Simulation summary

Compound, Space group, System, Functional, Surface electron affinity [eV]
ordered Mg0.5Zn0.5Se(0 1 0) surface, Pmn21, "outermost layer ZnSe, subsurface ZnSe, from the bulk band edges", r2SCAN+rVV10, 3.9